{"compound": "K2SrWO5", "space_group": "C2", "method": "r²SCAN", "unit cell volume (Z = 4) [Å³]": 649.1, "volume per atom [Å³]": 18.03}
{"compound": "Zn2Ga3Ge5", "space_group": "P2/c, No. 13", "method": "r²SCAN", "unit cell volume [Å³]": 1584, "number of formula units Z": 8, "volume per atom [Å³]": 19.80}
{"compound": "Pt8AgPd3Ge4", "space_group": "Cm, No. 8", "method": "r²SCAN+D3(BJ)", "unit cell volume (32 atoms) [Å³]": 484.5}
{"compound": "LiAlW2N4", "space_group": "P-3m1, No. 164", "method": "r²SCAN", "unit cell volume (Z = 1) [Å³]": 74.16}
{"compound": "In4AsSb3", "space_group": "Pmm2, No. 25", "method": "LDA", "unit cell volume [Å³]": 257.3, "number of formula units Z": 1, "volume per atom [Å³]": 32.16}
{"compound": "Ca2Al2(B2O5)(BO3)2", "space_group": "P-1, No. 2", "method": "r²SCAN", "unit cell volume [Å³]": 232.2, "number of formula units Z": 1, "volume per atom [Å³]": 12.22}
{"compound": "titanium tin carbide MAX phase", "method": "r²SCAN+D3", "unit cell volume (Z = 2) [Å³]": 117.0}
{"compound": "Zr3Nb2O10", "space_group": "C2/m, No. 12", "method": "GGA-PBEsol", "unit cell volume (30 atoms) [Å³]": 316.1}
{"compound": "RbK3Cl8", "space_group": "P1, No. 1", "method": "PET-MAD-S 1.6 (machine-learned potential)", "unit cell volume [Å³]": 396.8, "number of atoms in the cell": 12, "volume per atom [Å³]": 33.06}
{"compound": "Mn2NbS6", "space_group": "C2/m, No. 12", "method": "r²SCAN", "unit cell volume [Å³]": 356.8, "number of formula units Z": 2, "volume per atom [Å³]": 19.82}
{"compound": "half-Heusler MgPtSb", "space_group": "F-43m", "method": "r²SCAN-L", "unit cell volume (12 atoms) [Å³]": 251.6, "volume per atom [Å³]": 20.97}
{"compound": "Ba3CaTe4", "space_group": "Cmmm, No. 65", "method": "LDA", "unit cell volume [Å³]": 607.6, "number of formula units Z": 2}